Simulation summary

r2SCAN+rVV10 run on tetragonal ordered Sn0.5Ge0.5Se2 in P-42c finished: avg. Bader charge (Sn) = 1.27 e, avg. Bader charge (Ge) = 1.01 e, avg. Bader charge (Se) = -0.57 e
r²SCAN run on cubic YbLuRh4 in F-43m finished: avg. Bader charge (Yb) = 1.40 e, avg. Bader charge (Lu) = 1.63 e, avg. Bader charge (Rh) = -0.76 e
r²SCAN run on rhombohedral Cs3(B12H12)Cl in R-3m finished: Froehlich coupling parameter of the electron polaron = 3.37, polaronic binding energy of a conduction electron = 58 meV, electron effective mass including polaronic renormalisation = 0.89 m_0, average longitudinal optical (LO) phonon energy = 16 meV
r²SCAN run on tetragonal Mg6Rh2Ag in P4_2/mnm finished: CIELAB lightness L* = 78, color coordinate a* = 3, b* = -1, C* value in CIELAB color space = 3
HSE run on anticotunnite Na2S finished: theoretical Eg = 3.23 eV
r²SCAN run on tetragonal La2Pd3ZnAl4 in P-4m2 finished: optical absorption per unit volume of a small spherical particle in water between 400 and 700 nm = 28 μm²/μm³, optical absorption per unit volume of a small spherical particle in water between 700 and 1350 nm = 5.2 μm²/μm³
r2SCAN+rVV10 run on ZrSeS/MoSSe bilayer finished: adhesion energy = 15.6 meV/Å^2, van der Waals gap = 3.45 angstrom, interface dipole = 0.0711 eV
r2SCAN with HSE06 band edges run on BeGeN2 in Pna21, interstitial Ge, in equilibrium with the phases into which the crystal would decompose (remark: further charges may be stable) finished: formation energy (charge -2, Fermi level at VBM) = 19.33 eV, formation energy (charge -3, Fermi level at VBM) = 23.75 eV